First-principles data

HfTiO4 (Cmmm), (010) surface, ending in O over HfTiO2, from the bulk band edges | r²SCAN | surface ionization potential 7.46 eV
LuAuO (P4/nmm, #129) | PBEsol | lowest zone-center optical phonon frequency (negative if imaginary) 40.85 cm-1
Mn3Ga (P4mm, #99) | r²SCAN | ε2^inter(0.5 eV) 91 | ε2^inter(0.75 eV) 52 | ε2^inter(1 eV) 48 | ε2^inter(1.25 eV) 32 | ε2^inter(1.5 eV) 21 | ε2^inter(2 eV) 20
C10H8F3NO3S (P21) | r²SCAN+rVV10 shifted to the HSE06 gap | refractive index n along [010] at λ = 589 nm 1.67 | refractive index at 589 nm in a direction 32° from the a axis 1.68 | index of refraction at 589 nm for light polarized 24° from the c-axis 1.81
ordered Ba0.5Sr0.5AuSi2P3 (Pm, #6) | HSE06 | mean atomic volume 23.0 Å³/atom
SrCaZnSb2 (Cmc2_1, #36) | r²SCAN+rVV10 | stiffness matrix element C44 18.5 GPa | stiffness matrix element C55 32.9 GPa | stiffness matrix element C66 42.7 GPa
amorphous Ge0.17Si0.2As0.05Te0.58 | HSE06 (remark: a learned potential made the glass) | computed band gap excluding tail states 1.542 eV
GeIrS3 (P21/m) | r²SCAN+rVV10 | mean atomic volume 18.7 Å³/atom